DFT results

formula & space group & system & theory & remark & result \\
\hline
KCu2TaSe4 & Ama2 & - & r2SCAN+rVV10 & - & incompressibility 27 GPa \\
wurtzite-stannite Cu$_{2}$CdSiSe$_{4}$ & - & - & r2SCAN+rVV10 & - & minimum site-exchange energy of two unlike atoms 0.34 eV \\
ZnHfN$_{2}$ & P3m1 & (10$\bar{1}$1)-oriented surface & r2SCAN & - & surface energy per unit area 1.5 J/m² \\
Sc4AgZn2Al & R-3m & - & N12 & - & calculated E$_{g}$ 0.0 eV \\
V$_{3}$SnO$_{8}$ & P2 & biaxial ε$_{∥}$ = +2.25%, (100) plane & r2SCAN & - & a-axis length 4.429 angstrom; b 5.633 angstrom; c lattice constant 5.049 angstrom; density 5.267 g/cm3; nearest-neighbor distance averaged over all atoms 1.873 angstrom; distance from vanadium to the closest atom in its first coordination shell 1.821 angstrom \\
La3CuGeSe7 & P63 & La on Cu's site, in the growth that favours it most & r2SCAN+rVV10 with HSE06 band edges & further charges may be stable & ΔE$_{f}$(q = +2) with the Fermi energy at the VBM 0.24 eV; ΔE$_{f}$(q = 0) with the Fermi energy at the VBM 4.00 eV \\
YAlO$_{3}$ & R$\bar{3}$c & - & r2SCAN & - & average volume of yttrium atoms by Bader partitioning 11.9 Å³; average volume of aluminum atoms by Bader partitioning 3.0 Å³; average volume of oxygen atoms by Bader partitioning 11.8 Å³ \\
Nb3Ir & Pm-3n & - & r2SCAN & - & ΔE$_{f}$ -0.5 eV per atom \\
CaRuIrSi$_{2}$ & I$\bar{4}$m2 & - & r2SCAN & - & elastic tensor component C$_{11}$ 277 GPa; elastic tensor component C$_{12}$ 105 GPa; elastic tensor component C$_{13}$ 80.7 GPa; elastic tensor component C$_{33}$ 189 GPa; elastic tensor component C$_{44}$ 74.8 GPa; elastic tensor component C$_{66}$ 130 GPa \\
Cu$_{3}$S$_{2}$ & P$\bar{4}$2$_{1}$m & - & r2SCAN & - & bulk resistivity times mean free path along the axis where the product is largest 30.0 ×10⁻¹⁶ Ω m²; charge-current spin polarization P$_{j}$ -2 % \\
La$_{2}$PtBi$_{2}$ & P6$_{3}$/mmc & - & HSE06 & doubtful: it includes the strain energy of another functional's geometry & ΔE$_{f}$ -1.2 eV per atom \\
Sr$_{2}$ZnBiP & P2$_{1}$/m & V$_{\mathrm{P}}$ center & r2SCAN+rVV10 with HSE06 band edges & further charges may be stable & (+/0) charge transition level above the VBM 0.83 eV; (+/0) charge transition level below the CBM 0.01 eV \\